Calculated properties

[HSE06] Cu2Ba2O3, (100) film, around 13 Å in thickness, indices relative to the ordered structure's axes, outermost Ba exchanged for Pb: computed band gap E_g = 1.98 eV
[HSE06] NaYIn2Br6 (R3): computed band gap E_g = 4.03 eV
[HSE06] SnHfSr2O6 (C2/m, No. 12), same cell size and shape as Sr2TiSnO6: computed band gap E_g = 6.66 eV
[PBEsol] ordered Si0.5Ge0.4Sn0.1 (Imm2, No. 44), at 2 GPa: computed band gap E_g = 0.00 eV